* GdHfF7 [P21]: DFT (r2SCAN) hull distance 17 meV per atom, cohesive energy (E$_{coh}$) 6.05 eV atom⁻¹, calculated density 5.46 g cm⁻³, formation energy with SOC -4.205 eV atom⁻¹
* HfBa$_2$O$_4$ [I4/mmm, tetragonal], neutral Ba vacancy, Ba-rich: DFT (r2SCAN) formation energy 8.53 eV
* C$_{15}$H$_{12}$S$_8$ [P2$_1$/c, monoclinic]: r2SCAN+rVV10 hull distance 180 meV per atom, cohesive energy (E$_{coh}$) 4.74 eV atom⁻¹, calculated density 1.68 g cm⁻³
* K4NaI5 [R-3m]: r2SCAN with spin–orbit coupling spin-splitting energy ΔE (VB) 0.00 meV, k-linear spin-splitting coefficient of the valence band 0.00 eV Å, conduction-band spin splitting Δ$_c$ 0.00 meV, spin-splitting coefficient α$_{CB}$ 0.00 eV Å